BaSrCu2Se2F2 (P4mm), holes | r2SCAN+SOC | Seebeck coefficient (1e+18 cm⁻³ doping, 900 K): 726 μV K⁻¹ | Seebeck coefficient (1e+19 cm⁻³ doping, 900 K): 527 μV K⁻¹ | Seebeck coefficient (1e+20 cm⁻³ doping, 900 K): 330 μV K⁻¹ | Seebeck coefficient (1e+21 cm⁻³ doping, 900 K): 140 μV K⁻¹
Mg3Cu2Zn2P4 (P-3m1, #164), electrons | HSE06+SOC | Seebeck coefficient (1e+18 cm⁻³ doping, 900 K): -10 μV K⁻¹ | Seebeck coefficient (1e+19 cm⁻³ doping, 900 K): -33 μV K⁻¹ | Seebeck coefficient (1e+20 cm⁻³ doping, 900 K): -156 μV K⁻¹ | Seebeck coefficient (1e+21 cm⁻³ doping, 900 K): -73 μV K⁻¹